Calculated properties

At the r2SCAN+U level, monoclinic MnAlO(PO4) in No. 14 shows a Weiss temperature of -16 K. According to r²SCAN, Zn2Sn2AsP3 in C2 has a Vzz(Zn) of 1.46 ×10²¹ V/m², a ηQ(Zn) of 0.20, a modulus of the zinc nuclear quadrupole coupling e²Qq/h of 4.30 MHz, a highest pure quadrupole resonance frequency of zinc of 1.28 MHz, a Vzz(Sn) of -0.77 ×10²¹ V/m² and a ηQ(Sn) of 0.39. According to r²SCAN, rhombohedral ZrAgZn17 in No. 160 has a Fermi-level DOS projected onto Zr 4d orbitals (per eV per Zr atom) of 0.99, a Fermi-level DOS projected onto Ag 4d orbitals (per eV per Ag atom) of 0.027 and a Fermi-level DOS projected onto Zn 3d orbitals (per eV per Zn atom) of 0.006. According to r²SCAN, K2TcF6 in P42/mnm has a μ0M of 0.21 T. According to r2SCAN+U, monoclinic Na2NiInO4 in No. 10 has an average Bader charge of Na of 0.86 e, an average Bader charge of Ni of 1.40 e, an average Bader charge of In of 1.88 e and an average Bader charge of O of -1.25 e. At the r²SCAN level, orthorhombic Sc3O2N in No. 71 shows an average volume per atom of 11.1 Å3/atom. According to r2SCAN+rVV10, amorphous Hf87Si13 oxide (remark: a learned potential made the glass) has a mass density ρm of 8.692 g/cm3, a Young's modulus (Y) of 142.092 GPa, a mean cation coordination number of 6.105, an average distance between bonded atoms of 2.066 Å and an energy of formation ΔEf of -3.624 eV atom⁻¹. At the r²SCAN level, tetragonal V2Ni in No. 136 shows a μ0M of 0.11 T and a spin polarization P at the Fermi energy of -2 %.